Calculated properties

Formula	Symmetry	Functional	Result
Mg3AgGa4	Immm	DFT-r2SCAN	bare plasma frequency ω_pl 7.24 eV; Fermi-surface rms average of v_F 11.2 ×10⁵ m/s; ρ_0 × λ 11.3 ×10⁻¹⁶ Ω m²; lowest free-carrier plasma energy 5.05 eV; ω_p,max 8.17 eV; electrical resistivity times electron mean free path (ρ·λ) for transport along the best axis 9.11 ×10⁻¹⁶ Ω m²
AgSn	P2_1/m	DFT-r2SCAN	bare plasma frequency ω_pl 7.61 eV; Fermi-surface rms average of v_F 11.6 ×10⁵ m/s; ρ_0 × λ 10.4 ×10⁻¹⁶ Ω m²; lowest free-carrier plasma energy 6.79 eV; ω_p,max 8.70 eV; electrical resistivity times electron mean free path (ρ·λ) for transport along the best axis 8.19 ×10⁻¹⁶ Ω m²
Rh4InAs3	Imm2	DFT-r2SCAN	bare plasma frequency ω_pl 3.06 eV; Fermi-surface rms average of v_F 4.98 ×10⁵ m/s; ρ_0 × λ 27.7 ×10⁻¹⁶ Ω m²; lowest free-carrier plasma energy 2.51 eV; ω_p,max 3.82 eV; electrical resistivity times electron mean free path (ρ·λ) for transport along the best axis 16.9 ×10⁻¹⁶ Ω m²
CaIrGe	P21/c	DFT-r2SCAN	bare plasma frequency ω_pl 2.56 eV; Fermi-surface rms average of v_F 4.01 ×10⁵ m/s; ρ_0 × λ 32.1 ×10⁻¹⁶ Ω m²; lowest free-carrier plasma energy 1.87 eV; ω_p,max 2.87 eV; electrical resistivity times electron mean free path (ρ·λ) for transport along the best axis 26.8 ×10⁻¹⁶ Ω m²
Mg2Ni3Si	R-3m	DFT-r2SCAN	bare plasma frequency ω_pl 3.75 eV; Fermi-surface rms average of v_F 4.37 ×10⁵ m/s; ρ_0 × λ 16.7 ×10⁻¹⁶ Ω m²; lowest free-carrier plasma energy 2.81 eV; ω_p,max 5.15 eV; electrical resistivity times electron mean free path (ρ·λ) for transport along the best axis 9.50 ×10⁻¹⁶ Ω m²
LaRuGeO	P4/nmm	r2SCAN+rVV10	bare plasma frequency ω_pl 2.94 eV; Fermi-surface rms average of v_F 3.85 ×10⁵ m/s; ρ_0 × λ 23.0 ×10⁻¹⁶ Ω m²; lowest free-carrier plasma energy 0.52 eV; ω_p,max 3.58 eV; electrical resistivity times electron mean free path (ρ·λ) for transport along the best axis 15.6 ×10⁻¹⁶ Ω m²
SrPt2As2	P2_1/c	DFT-r2SCAN	bare plasma frequency ω_pl 2.94 eV; Fermi-surface rms average of v_F 3.44 ×10⁵ m/s; ρ_0 × λ 22.1 ×10⁻¹⁶ Ω m²; lowest free-carrier plasma energy 2.05 eV; ω_p,max 3.80 eV; electrical resistivity times electron mean free path (ρ·λ) for transport along the best axis 13.9 ×10⁻¹⁶ Ω m²
Cu3Ag	P-1	DFT-r2SCAN	bare plasma frequency ω_pl 8.35 eV; Fermi-surface rms average of v_F 11.1 ×10⁵ m/s; ρ_0 × λ 8.04 ×10⁻¹⁶ Ω m²; lowest free-carrier plasma energy 7.93 eV; ω_p,max 8.63 eV; electrical resistivity times electron mean free path (ρ·λ) for transport along the best axis 7.64 ×10⁻¹⁶ Ω m²
PtAg2Au5	Pbam	DFT-r2SCAN	bare plasma frequency ω_pl 6.57 eV; Fermi-surface rms average of v_F 10.1 ×10⁵ m/s; ρ_0 × λ 12.4 ×10⁻¹⁶ Ω m²; lowest free-carrier plasma energy 6.42 eV; ω_p,max 6.65 eV; electrical resistivity times electron mean free path (ρ·λ) for transport along the best axis 11.7 ×10⁻¹⁶ Ω m²
Zr2WMn3	R-3m	DFT-r2SCAN	bare plasma frequency ω_pl 3.53 eV; Fermi-surface rms average of v_F 3.60 ×10⁵ m/s; ρ_0 × λ 15.8 ×10⁻¹⁶ Ω m²; lowest free-carrier plasma energy 3.17 eV; ω_p,max 4.16 eV; electrical resistivity times electron mean free path (ρ·λ) for transport along the best axis 11.6 ×10⁻¹⁶ Ω m²
Hf5Mn4Zn	P4/mmm	DFT-r2SCAN	bare plasma frequency ω_pl 3.62 eV; Fermi-surface rms average of v_F 3.14 ×10⁵ m/s; ρ_0 × λ 13.1 ×10⁻¹⁶ Ω m²; lowest free-carrier plasma energy 2.67 eV; ω_p,max 4.02 eV; electrical resistivity times electron mean free path (ρ·λ) for transport along the best axis 10.7 ×10⁻¹⁶ Ω m²
Sc2IrCu	P4/mmm	DFT-r2SCAN	bare plasma frequency ω_pl 5.07 eV; Fermi-surface rms average of v_F 5.91 ×10⁵ m/s; ρ_0 × λ 11.7 ×10⁻¹⁶ Ω m²; lowest free-carrier plasma energy 4.60 eV; ω_p,max 5.91 eV; electrical resistivity times electron mean free path (ρ·λ) for transport along the best axis 9.17 ×10⁻¹⁶ Ω m²
ZrTe2	C2/m	r2SCAN+rVV10	bare plasma frequency ω_pl 0.76 eV; Fermi-surface rms average of v_F 2.93 ×10⁵ m/s; ρ_0 × λ 277 ×10⁻¹⁶ Ω m²; lowest free-carrier plasma energy 0.56 eV; ω_p,max 0.94 eV; electrical resistivity times electron mean free path (ρ·λ) for transport along the best axis 175 ×10⁻¹⁶ Ω m²
NH4InI3	Pmm2	r2SCAN+rVV10	bare plasma frequency ω_pl 2.93 eV; Fermi-surface rms average of v_F 8.43 ×10⁵ m/s; ρ_0 × λ 50.4 ×10⁻¹⁶ Ω m²; lowest free-carrier plasma energy 2.41 eV; ω_p,max 3.19 eV; electrical resistivity times electron mean free path (ρ·λ) for transport along the best axis 42.6 ×10⁻¹⁶ Ω m²
Li5Hg4Pb	P4/mmm	DFT-r2SCAN	bare plasma frequency ω_pl 7.17 eV; Fermi-surface rms average of v_F 11.0 ×10⁵ m/s; ρ_0 × λ 11.1 ×10⁻¹⁶ Ω m²; lowest free-carrier plasma energy 5.37 eV; ω_p,max 7.92 eV; electrical resistivity times electron mean free path (ρ·λ) for transport along the best axis 9.36 ×10⁻¹⁶ Ω m²
Ti5In2Si2	Cmce	DFT-r2SCAN	bare plasma frequency ω_pl 2.15 eV; Fermi-surface rms average of v_F 2.03 ×10⁵ m/s; ρ_0 × λ 23.0 ×10⁻¹⁶ Ω m²; lowest free-carrier plasma energy 1.46 eV; ω_p,max 2.47 eV; electrical resistivity times electron mean free path (ρ·λ) for transport along the best axis 18.0 ×10⁻¹⁶ Ω m²
CaMg12Zn5	Immm	DFT-r2SCAN	bare plasma frequency ω_pl 4.86 eV; Fermi-surface rms average of v_F 6.93 ×10⁵ m/s; ρ_0 × λ 15.9 ×10⁻¹⁶ Ω m²; lowest free-carrier plasma energy 4.78 eV; ω_p,max 4.94 eV; electrical resistivity times electron mean free path (ρ·λ) for transport along the best axis 15.9 ×10⁻¹⁶ Ω m²
LiMgPd4Sn2	R-3m	DFT-r2SCAN	bare plasma frequency ω_pl 7.00 eV; Fermi-surface rms average of v_F 9.28 ×10⁵ m/s; ρ_0 × λ 9.73 ×10⁻¹⁶ Ω m²; lowest free-carrier plasma energy 6.64 eV; ω_p,max 7.17 eV; electrical resistivity times electron mean free path (ρ·λ) for transport along the best axis 9.32 ×10⁻¹⁶ Ω m²
Ti4TaFe5	P4/mmm	DFT-r2SCAN	bare plasma frequency ω_pl 2.97 eV; Fermi-surface rms average of v_F 3.27 ×10⁵ m/s; ρ_0 × λ 19.8 ×10⁻¹⁶ Ω m²; lowest free-carrier plasma energy 2.77 eV; ω_p,max 3.07 eV; electrical resistivity times electron mean free path (ρ·λ) for transport along the best axis 19.0 ×10⁻¹⁶ Ω m²
AgV4S8	F-43m	DFT-r2SCAN	bare plasma frequency ω_pl 1.46 eV; Fermi-surface rms average of v_F 1.32 ×10⁵ m/s; ρ_0 × λ 37.6 ×10⁻¹⁶ Ω m²; degree of transport spin polarisation -4 %
Zr5Ni	P4/mmm	DFT-r2SCAN	bare plasma frequency ω_pl 3.79 eV; Fermi-surface rms average of v_F 3.45 ×10⁵ m/s; ρ_0 × λ 12.9 ×10⁻¹⁶ Ω m²; lowest free-carrier plasma energy 2.66 eV; ω_p,max 4.24 eV; electrical resistivity times electron mean free path (ρ·λ) for transport along the best axis 10.3 ×10⁻¹⁶ Ω m²
Y3MgCu2	P4/mmm	DFT-r2SCAN	bare plasma frequency ω_pl 3.82 eV; Fermi-surface rms average of v_F 4.56 ×10⁵ m/s; ρ_0 × λ 16.3 ×10⁻¹⁶ Ω m²; lowest free-carrier plasma energy 3.16 eV; ω_p,max 4.12 eV; electrical resistivity times electron mean free path (ρ·λ) for transport along the best axis 14.5 ×10⁻¹⁶ Ω m²
ordered Sr2Sb0.5As0.5	P4/mmm	r2SCAN+rVV10	bare plasma frequency ω_pl 3.03 eV; Fermi-surface rms average of v_F 5.45 ×10⁵ m/s; ρ_0 × λ 29.5 ×10⁻¹⁶ Ω m²; lowest free-carrier plasma energy 2.99 eV; ω_p,max 3.12 eV; electrical resistivity times electron mean free path (ρ·λ) for transport along the best axis 28.9 ×10⁻¹⁶ Ω m²
LaAgGaAl2	Imm2	DFT-r2SCAN	bare plasma frequency ω_pl 3.99 eV; Fermi-surface rms average of v_F 6.74 ×10⁵ m/s; ρ_0 × λ 22.6 ×10⁻¹⁶ Ω m²; lowest free-carrier plasma energy 3.14 eV; ω_p,max 4.51 eV; electrical resistivity times electron mean free path (ρ·λ) for transport along the best axis 19.2 ×10⁻¹⁶ Ω m²
YMg8Cu4	I4/mmm	DFT-r2SCAN	bare plasma frequency ω_pl 4.49 eV; Fermi-surface rms average of v_F 5.29 ×10⁵ m/s; ρ_0 × λ 14.4 ×10⁻¹⁶ Ω m²; lowest free-carrier plasma energy 4.36 eV; ω_p,max 4.72 eV; electrical resistivity times electron mean free path (ρ·λ) for transport along the best axis 13.2 ×10⁻¹⁶ Ω m²
Sc5MgRu4	P4/mmm	DFT-r2SCAN	bare plasma frequency ω_pl 5.08 eV; Fermi-surface rms average of v_F 5.58 ×10⁵ m/s; ρ_0 × λ 11.4 ×10⁻¹⁶ Ω m²; lowest free-carrier plasma energy 5.01 eV; ω_p,max 5.21 eV; electrical resistivity times electron mean free path (ρ·λ) for transport along the best axis 11.2 ×10⁻¹⁶ Ω m²
RhPd	R-3m	DFT-r2SCAN	bare plasma frequency ω_pl 6.69 eV; Fermi-surface rms average of v_F 3.68 ×10⁵ m/s; ρ_0 × λ 4.80 ×10⁻¹⁶ Ω m²; lowest free-carrier plasma energy 6.00 eV; ω_p,max 7.02 eV; electrical resistivity times electron mean free path (ρ·λ) for transport along the best axis 4.54 ×10⁻¹⁶ Ω m²
YNiRuB2	I-4m2	DFT-r2SCAN	bare plasma frequency ω_pl 4.12 eV; Fermi-surface rms average of v_F 5.36 ×10⁵ m/s; ρ_0 × λ 16.9 ×10⁻¹⁶ Ω m²; lowest free-carrier plasma energy 3.66 eV; ω_p,max 4.91 eV; electrical resistivity times electron mean free path (ρ·λ) for transport along the best axis 11.5 ×10⁻¹⁶ Ω m²
Mg2GaAs	R-3m	DFT-r2SCAN	bare plasma frequency ω_pl 3.40 eV; Fermi-surface rms average of v_F 6.16 ×10⁵ m/s; ρ_0 × λ 28.2 ×10⁻¹⁶ Ω m²; lowest free-carrier plasma energy 1.68 eV; ω_p,max 4.00 eV; electrical resistivity times electron mean free path (ρ·λ) for transport along the best axis 21.2 ×10⁻¹⁶ Ω m²
Hf2NbFe	P4/mmm	DFT-r2SCAN	bare plasma frequency ω_pl 4.89 eV; Fermi-surface rms average of v_F 4.75 ×10⁵ m/s; ρ_0 × λ 10.2 ×10⁻¹⁶ Ω m²; lowest free-carrier plasma energy 3.65 eV; ω_p,max 5.40 eV; electrical resistivity times electron mean free path (ρ·λ) for transport along the best axis 8.50 ×10⁻¹⁶ Ω m²
Sr3PtAg3	C2/m	DFT-r2SCAN	bare plasma frequency ω_pl 3.28 eV; Fermi-surface rms average of v_F 5.31 ×10⁵ m/s; ρ_0 × λ 26.1 ×10⁻¹⁶ Ω m²; lowest free-carrier plasma energy 2.92 eV; ω_p,max 3.73 eV; electrical resistivity times electron mean free path (ρ·λ) for transport along the best axis 21.2 ×10⁻¹⁶ Ω m²
Y2V4Ga3C3	C2/c	DFT-r2SCAN	bare plasma frequency ω_pl 1.90 eV; Fermi-surface rms average of v_F 1.78 ×10⁵ m/s; ρ_0 × λ 26.7 ×10⁻¹⁶ Ω m²; lowest free-carrier plasma energy 1.65 eV; ω_p,max 2.23 eV; electrical resistivity times electron mean free path (ρ·λ) for transport along the best axis 20.5 ×10⁻¹⁶ Ω m²